Q: What does r2SCAN+rVV10 with HSE06 band edges give for the Nb₃Te₄ (101̄0)/CdF₂ (110) interface (remark: this method failed a lab check: a barrier's change between two metals on one substrate)?
A: The electron barrier is 0.19 eV and the hole barrier is 5.04 eV.